| compound | space group | system | method | calculated E<sub>P</sub> at the smallest direct gap [eV] |
|---|---|---|---|---|
| Ba<sub>2</sub>NiUO<sub>6</sub> | No. 225 | gap: HSE06, wavelength: 218, thickness: 500 | r2SCAN+U | 0.00 |
| Hf<sub>2</sub>(CN<sub>2</sub>)N<sub>2</sub> | No. 164 | gap: HSE06, wavelength: 589, thickness: 500 | r2SCAN | 0.03 |
| Ba3CeNi2O9 | P63/mmc | gap: G0W0, wavelength: 589, thickness: 500 | r2SCAN | 0.07 |